crystal & symmetry & functional & remark & result \\
\hline
SrCaSc2P2O2 & Pm & MACE-MPA-0+D3(BJ) (machine-learned potential) & doubtful: it relaxed to a cell whose proportions differ from the given one's by over 8% & unit cell volume 173.5 Å³; number of formula units Z 1; volume per atom 21.69 Å³ \\
rhombohedral La$_{2}$S$_{3}$ & R-3c & LDA & - & unit-cell volume (hexagonal axes, 30 atoms) 836.9 Å³ \\
hexagonal Au$_{5}$Ta & P-62m & PET-MAD-S 1.6 (machine-learned potential) & - & unit-cell volume (6 atoms) 104.6 Å³ \\
orthorhombic Ta$_{4}$Ti$_{3}$HfSi$_{4}$ & Amm2 & PBEsol & - & unit cell volume 396.4 Å³; number of formula units Z 2 \\